First-principles data

With r2SCAN, we obtain for LaRuZn (P21/c) a lanthanum 5d density of states at the Fermi energy per eV per lanthanum atom of 0.43, a lanthanum 4f density of states at the Fermi energy per eV per lanthanum atom of 0.056, a ruthenium 4d density of states at the Fermi energy per eV per ruthenium atom of 0.61 and a zinc 3d density of states at the Fermi energy per eV per zinc atom of 0.012.
With r2SCAN, we obtain for trigonal Ni2Rh7 (P-31m, #162) a nickel 3d density of states at the Fermi energy per eV per nickel atom of 0.95 and a rhodium 4d density of states at the Fermi energy per eV per rhodium atom of 1.20.
With r2SCAN, we obtain for orthorhombic GaNi3Y3 (Cmcm, #63) an yttrium 4d density of states at the Fermi energy per eV per yttrium atom of 0.65, a nickel 3d density of states at the Fermi energy per eV per nickel atom of 0.54, a gallium 4s density of states at the Fermi energy per eV per gallium atom of 0.017 and a gallium 4p density of states at the Fermi energy per eV per gallium atom of 0.82.
With r2SCAN, we obtain for tetragonal Al2Cu2MgPd2Zr (P-4m2, #115) a zirconium 4d density of states at the Fermi energy per eV per zirconium atom of 1.15, a palladium 4d density of states at the Fermi energy per eV per palladium atom of 0.25, a copper 3d density of states at the Fermi energy per eV per copper atom of 0.14 and an aluminum 3p density of states at the Fermi energy per eV per aluminum atom of 0.44.
Calculations on orthorhombic HgPtPu (Cmcm, #63) with r2SCAN yield a plutonium 6d density of states at the Fermi energy per eV per plutonium atom of 0.48, a plutonium 5f density of states at the Fermi energy per eV per plutonium atom of 0.96, a platinum 5d density of states at the Fermi energy per eV per platinum atom of 0.088 and a mercury 5d density of states at the Fermi energy per eV per mercury atom of 0.011.
With r2SCAN, we obtain for orthorhombic Mg14MnZr (Amm2, #38) a zirconium 4d density of states at the Fermi energy per eV per zirconium atom of 1.37 and a manganese 3d density of states at the Fermi energy per eV per manganese atom of 0.47.
Calculations on Ga3Ge (P4/mmm) with r2SCAN yield a gallium 4s density of states at the Fermi energy per eV per gallium atom of 0.11, a gallium 4p density of states at the Fermi energy per eV per gallium atom of 0.24, a germanium 4s density of states at the Fermi energy per eV per germanium atom of 0.063 and a germanium 4p density of states at the Fermi energy per eV per germanium atom of 0.40.
Calculations on La2HfPd9 (P4/mmm) with r2SCAN yield a lanthanum 5d density of states at the Fermi energy per eV per lanthanum atom of 0.32, a lanthanum 4f density of states at the Fermi energy per eV per lanthanum atom of 0.035, a hafnium 5d density of states at the Fermi energy per eV per hafnium atom of 0.35 and a palladium 4d density of states at the Fermi energy per eV per palladium atom of 0.043.